Computed values

Ti on Mg's site in MgTi2O2(PO4)2 (P21/c) was studied in r2SCAN with HSE06 band edges (remark: further charges may be stable), where its zero phonon line (hole capture at charge +1) equals 3.07 eV, its relaxation energy (hole capture at charge +1) equals 0.86 eV, its mean phonon energy (hole capture at charge +1) equals 98 meV, its lower bound on the Huang Rhys factor (hole capture at charge +1) equals 8.8, its classical barrier to nonradiative capture (hole capture at charge +1) equals 1.43 eV and its emission peak if radiative (hole capture at charge +1) equals 2.22 eV. InSeF (C2/m) was studied in rVV10, where its lowest optical phonon at the zone centre (negative if imaginary) equals 62.14 cm⁻¹. Within r2SCAN meta-GGA, Cu2Au (Pnma) is found to have a mean Bader basin volume (Cu) of 11.3 Å³ and a mean Bader basin volume (Au) of 18.1 Å³. YHfNi2 (P4/mmm) was studied in rev-vdW-DF2, where its theoretical band gap equals 0.00 eV. Zr2CoAu (P4/mmm) was studied in r2SCAN meta-GGA, where its sizes of spin moments (with spin-orbit coupling, Co) equals 1.67 μB. Within r2SCAN+rVV10, Ba3Tl4Sb4 (Immm) is found to have a mean interband ε2 from 800 to 2500 nm of 18. TaZr2Se4Te2 (P3m1) was studied in SCAN+rVV10, where its density of states within about 0.2 eV of the Fermi level equals 0.513 states/eV per atom. Within r2SCAN+rVV10, Si3N4(10-10) [P6_3/m] on top of Sb2S3(100) [Pnma] is found to have a work of separation of 0.941 J/m², a shortest distance across of 2.05 Å and an interface dipole of 0.675 eV. Ba2Au6ZnAl (R-3m) was studied in r2SCAN meta-GGA, where its colour CIELAB (L*) equals 80, its colour CIELAB (a*) equals -2, its colour CIELAB (b*) equals -1 and its colour CIELAB (C*) equals 3. SrCa3Pt8 (R3m) was studied in r2SCAN meta-GGA, where its states at the Fermi level equals 0.65 per eV per atom. Within r2SCAN meta-GGA, HfRh4Zn3 (R-3m) is found to have an absorption of a small sphere in water (400 to 700 nm) of 14 μm²/μm³ and an absorption of a small sphere in water (700 to 1350 nm) of 6.3 μm²/μm³. Zr3ZnAl (Cmcm) was studied in r2SCAN meta-GGA, where its shear modulus equals 36.2 GPa, its Young's modulus equals 97.6 GPa, its Poisson ratio equals 0.35, its density equals 6.07 g/cm³, its hydrostatic bulk modulus equals 108 GPa and its universal anisotropy index equals 5.5.